1. In2Zn2MgSe6 (space group No. 1), -1% biaxial strain in the (100) plane: hybrid DFT (HSE06) theoretical E_g^dir 1.929 eV, strain energy per atom 1.136 meV per atom, average in-plane stress (σ_xx + σ_yy)/2 (tensile > 0) -0.689 GPa
2. CsGeF3 (space group No. 161): DFT (r2SCAN) theoretical E_g^dir 4.852 eV
3. germanium tetrafluoride (GeF4) (space group No. 217), at 1 GPa: HSE06+D3 theoretical E_g^dir 8.322 eV
4. Rb2PdBrCl2I (space group Amm2): DFT (LDA) theoretical E_g^dir 0.959 eV
5. 4H-tin disulfide: evGW0@r²SCAN theoretical E_g^dir 2.678 eV; vs measured: SnS2 (CdI2 type (C6), P-3m1): smallest direct gap = 2.88 eV (direct transition, optical absorption)
6. 6H-Ta2SrBa3O9: hybrid DFT (HSE06) theoretical E_g^dir 5.827 eV
7. half-Heusler IrTaGe: DD-RSH-CAM theoretical E_g^dir 2.111 eV
8. Sc2Se2Te (space group No. 166): r²SCAN+SOC theoretical E_g^dir 1.472 eV
9. ZnLiCsO2 (space group No. 156): DD-r²SCANH theoretical E_g^dir 4.387 eV
10. Ga4PAsSb2 (space group No. 25), -1.5% uniaxial strain along [010]: hybrid DFT (HSE06) theoretical E_g^dir 0.658 eV, strain energy per atom 1.990 meV per atom, uniaxial stress (tension positive) -1.704 GPa
11. Ga2InN3 (space group No. 156), +1.2% biaxial strain in the (0001) plane: hybrid DFT (HSE06) theoretical E_g^dir 1.537 eV
12. Zn3PbSeTe3 (space group No. 25): hybrid DFT (HSE06) theoretical E_g^dir 2.185 eV, hole effective mass m_h* harmonically averaged over directions 0.581 m_e
13. SnMgBeSiP4 (space group No. 82): GLLB-SC theoretical E_g^dir 2.324 eV
14. In2AgSbTe2 (space group No. 36): r²SCAN+SOC theoretical E_g^dir 0.184 eV
15. ScCuSe2 (space group No. 122): hybrid DFT (HSE06) theoretical E_g^dir 2.400 eV, hole effective mass m_h* harmonically averaged over directions 1.622 m_e
16. SnAu2BaS4 (space group No. 23): DFT (r2SCAN) theoretical E_g^dir 1.517 eV
17. Mo2ZnMgN4 (space group No. 164): vdW-DF-C09 theoretical E_g^dir 1.805 eV
18. Zn2Pb2Se3Te (space group No. 5): hybrid DFT (HSE06) theoretical E_g^dir 1.938 eV
19. barium zincate (BaZnO2) (space group No. 152), -0.8% biaxial strain in the (10-10) plane: hybrid DFT (HSE06) theoretical E_g^dir 4.008 eV, strain energy per atom 1.030 meV per atom, average in-plane stress (σ_xx + σ_yy)/2 (tensile > 0) -1.008 GPa
20. BiCuSrTe3 (space group No. 11): DFT (PBEsol) theoretical E_g^dir 0.579 eV
21. silver gallium sulfide (AgGaS2) (space group No. 156), +1.5% uniaxial strain along [11-20]: DFT (PBEsol) theoretical E_g^dir 0.931 eV; vs measured: unstrained AgGaS2 (I-42d): band gap = 2.7 eV
22. PtBaF (space group No. 166): DFT (r2SCAN) theoretical E_g^dir 1.276 eV
23. rock-salt zinc sulfide, -2.4% biaxial strain in the (001) plane: hybrid DFT (HSE06) (remark: doubtful) theoretical E_g^dir 3.243 eV; vs measured: unstrained ZnS (zincblende, F-43m): band gap = 3.7 eV (300 K)
24. Al5GaP5As (space group P1): hybrid DFT (HSE06) theoretical E_g^dir 2.236 eV, hole effective mass m_h* harmonically averaged over directions 0.312 m_e
25. Ge5SSe2Te2 (space group No. 160): DFT (PBEsol) theoretical E_g^dir 0.363 eV
26. CuBiO3, (001) film, about 13 Å thick (on the ordered crystal's own axes), with As for the outermost Bi: hybrid DFT (HSE06) theoretical E_g^dir 1.847 eV
27. B4P3As(11-20) (space group No. 156), 8.1 Å film: optPBE-vdW theoretical E_g^dir 1.414 eV
28. SrGe2I6 (space group C2/m), +1% biaxial strain in the (001) plane: GW (G0W0 from r²SCAN) theoretical E_g^dir 3.517 eV
29. Pb2BaS3 (space group No. 71): BLYP theoretical E_g^dir 1.816 eV
30. As4TeO7 (space group No. 2): r²SCAN+D3(BJ) theoretical E_g^dir 1.895 eV
31. ordered MgS0.2Se0.8 (space group No. 139), +1.5% biaxial strain in the (001) plane: hybrid DFT (HSE06) theoretical E_g^dir 2.858 eV
32. As4Se3Te3 (space group Cm), -2% biaxial strain in the (100) plane: rVV10 theoretical E_g^dir 0.348 eV